{"compound": "Al2GaP3", "space_group": "Cc", "system": "electrons as charge carriers", "method": "HSE06 + spin-orbit coupling", "Seebeck coefficient at 900 K and a carrier concentration of 1e+18 cm⁻³ [uV/K]": -620, "Seebeck coefficient at 900 K and a carrier concentration of 1e+19 cm⁻³ [uV/K]": -422, "Seebeck coefficient at 900 K and a carrier concentration of 1e+20 cm⁻³ [uV/K]": -231, "Seebeck coefficient at 900 K and a carrier concentration of 1e+21 cm⁻³ [uV/K]": -89}